DFT results

At the DFT (PBEsol) level, Ti3Nb2Pd (P4/mmm) (remark: doubtful) shows an intrinsic resistivity at 300 K of 76 μΩ cm.

According to DFT (PBEsol), InCo2Sm (Pmma, #51) has an intrinsic resistivity at 300 K of 180 μΩ cm.

According to r2SCAN meta-GGA, ZrGa (I41/amd) has an intrinsic resistivity at 300 K of 32 μΩ cm.

According to r2SCAN meta-GGA, V4MgC2Sb (P-6m2) has an intrinsic resistivity at 300 K of 73 μΩ cm.

At the r2SCAN meta-GGA level, Ta5Ge3 (I4/mcm, #140) shows an intrinsic resistivity at 300 K of 33 μΩ cm. As measured, it has a resistivity of 159.9 μΩ cm (α, 298 K).

At the r2SCAN meta-GGA level, W6GeSi (Pm-3, #200) shows an intrinsic resistivity at 300 K of 16 μΩ cm.

At the DFT (PBEsol) level, PtIr2Sc4 (R-3m, #166) shows an intrinsic resistivity at 300 K of 14 μΩ cm.

At the r2SCAN meta-GGA level, PdAuLaGe2 (I-4m2, #119) shows an intrinsic resistivity at 300 K of 21 μΩ cm.

At the r2SCAN meta-GGA level, CuPdS2 (Pmna, #53) shows an intrinsic resistivity at 300 K of 31 μΩ cm.

At the DFT (PBEsol) level, AuLiZr2 (P4/mmm, #123) (constrained to the Zr2PdAu lattice) (remark: doubtful) shows an intrinsic resistivity at 300 K of 41 μΩ cm.

At the DFT (PBEsol) level, HfV4W (F-43m) shows an intrinsic resistivity at 300 K of 121 μΩ cm.

According to DFT (PBEsol), PtRu2Sc3 (Cmmm, #65) has an intrinsic resistivity at 300 K of 5 μΩ cm.

According to DFT (PBEsol), Co5Ni (Amm2) has an intrinsic resistivity at 300 K of 3 μΩ cm.

According to r2SCAN meta-GGA, NiTiAs (Pnma, #62) has an intrinsic resistivity at 300 K of 99 μΩ cm.

At the r2SCAN meta-GGA level, GaCoTh (P-62m, #189) shows an intrinsic resistivity at 300 K of 57 μΩ cm.

According to r2SCAN meta-GGA, SnTbGe (Cmcm, #63) has an intrinsic resistivity at 300 K of 19 μΩ cm.

According to DFT (PBEsol), In2Cu2PtPdZr2 (P-4m2, #115) has an intrinsic resistivity at 300 K of 48 μΩ cm.